DFT results

## Hf3GeO8 (I-42m), In on the Hf site (8-fold site), 1 in 12
r²SCAN results
remark: doubtful
substitution energy: 8.46 eV

## cobalt sulfarsenide(0 1 0) slab (Pmn21), terminated by S over Co
r²SCAN results
surface energy: 1.89 J/m2

## ordered AuSe0.5S0.5 (Cm)
r2SCAN+rVV10 results
elastic constant (C44): 19.0 GPa
elastic constant (C55): 17.2 GPa
elastic constant (C66): 4.9 GPa
elastic constant (C15): -11.4 GPa
elastic constant (C25): 5.7 GPa
elastic constant (C35): -6.3 GPa

## Rb3Ce2HfSe6 (C2/m)
r2SCAN+rVV10 results
magnetic moment: 0.00 μB/atom

## Ni-Ru-Cu compound Ni6RuCu (P4/mmm)
r²SCAN results
nearest neighbours (Ni–Cu): 2.48 Å
nearest neighbours (Ni–Ni): 2.48 Å
nearest neighbours (Ni–Ru): 2.52 Å

## Ce4AmO9 (Imm2)
r2SCAN+U results
remark: One compound that might be among its lowest competing phases, Ce5Am11O24 (structure by analogy, space group P1, with 40 atoms in its primitive cell), went uncalculated, so the energy above the hull may be too low
energy above hull: 25 meV/atom

## BiAl(AsO3)(BO3) (P21), (10-1) surface
r²SCAN results
surface energy: 0.74 J/m2

## Li5NCl2 (R-3m)
r²SCAN results
electronic permittivity: 3.39
lowest optical vibration at Γ: 104 cm⁻¹
highest vibration at Γ, with the longitudinal shift: 712 cm⁻¹